Simulation summary

With HSE06 with spin-orbit coupling where it matters, averaged at 300 K, over all directions, we obtain for Ag3SnP7 (P21/m) a mean hole mass in HSE06 of 0.65 mₑ.